crystal	space group	system	method	result
Ac2 O6 Rh1 Zn1	P2$_1$/c, no. 14	-	r²SCAN	electron occupation of the 3d subshell per zinc atom 9.9; occupied Zn 3d band center relative to the valence band maximum -5.46 eV; electron occupation of the 4d subshell per rhodium atom 6.9; occupied Rh 4d band center relative to the valence band maximum -3.25 eV; electron occupation of the 6d subshell per actinium atom 1.1; occupied Ac 6d band center relative to the valence band maximum -3.57 eV
Ge1 In2 S4(110)	C2/m, no. 12	outermost layer a half-occupied layer of Ge, subsurface S, from the bulk band edges	HSE06	surface electron affinity 4.24 eV
Al2 Cu1 Fe1 Pt2 Ti2	P-4m2, no. 115	-	r²SCAN	N(E$_F$) with SOC 0.47 per eV per atom; spin-orbit-corrected cohesive energy E$_{coh}$ 5.17 eV per atom
Al7 Ca2	R-3m, no. 166	-	r²SCAN	electron occupation of the 3p subshell per aluminum atom 2.4; band center ε_3p − E$_F$ of occupied Al states -3.50 eV